Calculated properties

Task: estimate the an optimally tuned hybrid (PBE-based, with a spin-orbit correction) result for chalcopyrite silver gallium telluride.
Answer: min. direct gap minus E_g (optimally tuned hybrid DFT) 0.00 eV

Q: What does an optimally tuned hybrid (PBE-based) give for SrSmAlO4 (space group I4mm) (remark: 4f levels left out)?
A: The min. direct gap minus E_g (optimally tuned hybrid DFT) is 0.28 eV, the optimally tuned short-range exact-exchange fraction is 27.3 % and the mean-square spread of the Wannier orbital chosen for optimal tuning is 1.31 Å².

Q: What does an optimally tuned hybrid (PBE-based, with a spin-orbit correction) give for Bi₄O₁₁Ta₂ (space group P-1)?
A: The min. direct gap minus E_g (optimally tuned hybrid DFT) is 0.04 eV.